DFT results

Compound  Symmetry  Theory  Result
AuScGe  P6_3mc, #186  r²SCAN  cell volume (6 atoms) 112.0 Å³
Sn2Pb2Se2STe  Pmmm, #47  HSE06  volume of the conventional unit cell 231.1 Å³; number of formula units Z 1; volume per atom 28.89 Å³